Computed values

| compound | symmetry | functional | result |
|---|---|---|---|
| tetragonal SrIrCoB2 | I-4m2, #119 | PBEsol+DMFT | Sommerfeld coefficient γ 2.645 mJ/(mol K²) |
| ZrTi2N | C2/m | PBEsol+DMFT | Sommerfeld coefficient γ 3.996 mJ/(mol K²) |
| orthorhombic Ba4MnGa2S6F4 | Cmce, #64 | DFT-r2SCAN | phonon contribution to the entropy (T = 50 K) 61 J/(mol K); phonon contribution to the entropy (T = 100 K) 189 J/(mol K); phonon contribution to the entropy (T = 200 K) 405 J/(mol K); phonon contribution to the entropy (T = 298 K) 554 J/(mol K); phonon contribution to the entropy (T = 600 K) 840 J/(mol K); phonon contribution to the entropy (T = 1000 K) 1052 J/(mol K) |
| tetragonal TiTe4 | P4/mcc, #124 | PET-OMAD-S (machine-learned potential) | lowest zone-centre optic mode frequency (negative when imaginary) 63.36 1/cm; average linear CTE at 300 K 10.62 ×10⁻⁶ K⁻¹; mode-averaged Grüneisen parameter at T = 300 K 0.791; isobaric heat capacity C_p at T = 300 K 121.15 J/(mol K); standard entropy at 298.15 K 204.10 J/(mol K) |